Y6Ir2AuTe3 [C2/m, monoclinic]
functional: r2SCAN+rVV10
distance to the convex hull: 72 meV per atom
crystal binding energy relative to isolated atoms: 5.58 eV/atom
density of states at the Fermi level: 0.45 per eV per atom
bare linear specific-heat coefficient γ_b: 12.7 mJ/(mol K²)
ρ: 7.72 g/cm^3
ΔH_f (incl. SOC): -1.190 eV/atom

Ag2NiRhO4 [P2/m, monoclinic]
functional: r2SCAN
distance to the convex hull: 0.0 meV per atom
crystal binding energy relative to isolated atoms: 4.17 eV/atom
density of states at the Fermi level: 0.36 per eV per atom
bare linear specific-heat coefficient γ_b: 6.72 mJ/(mol K²)
ρ: 7.57 g/cm^3